RhRuCoV [Pmmm, No. 47] | r²SCAN | magnetic moment per atom: 0.00 μB per atom
FeZnF4 [Cmmm, No. 65], absolute temperature 300 K | r²SCAN+U | median mean free path of heat carriers: 14 nm | median speed of heat-carrying phonons: 2.7 km s⁻¹ | median lifetime of the phonons responsible for heat conduction: 4.5 ps